First-principles data

Crystal; Space group; Case; Method; Result
BaCuZnGa₂; No. 119; -; hybrid DFT (HSE06); bulk modulus 51 GPa
RbSi; No. 142; -; DFT (r2SCAN); "mean Bader basin volume (Rb) 30.7 Å³; mean Bader basin volume (Si) 36.4 Å³"
CdSc2Se4; Fd-3m; -; r2SCAN and r2SCAN+rVV10; highest polar longitudinal frequency 302 cm-1
LiCa₆Ni₅N₆; No. 10; -; DFT (PBEsol); formation energy -0.74 eV per atom
Ba₂Pd₄AuBi₃; No. 115; -; r2SCAN+rVV10; "reflectance (450 nm) 36 %; reflectance (550 nm) 45 %; reflectance (633 nm) 51 %; reflectance (650 nm) 50 %"
GdMnNi₂Cu₂; No. 44; (010) face; DFT (r2SCAN); surface energy 1.64 J/m²
VNiZn₂; No. 99; -; DFT (r2SCAN); "quadrupole coupling size (Ni) 1.97 MHz; highest NQR line (Ni) 0.985 MHz"
Ba₃SnS₄; No. 25; -; r2SCAN+rVV10 and r2SCAN; "largest longitudinal e 1.65 C/m²; size of hydrostatic d 17.1 pC/N; largest longitudinal g 235 mV m/N; largest thickness coupling k2 15.6 %"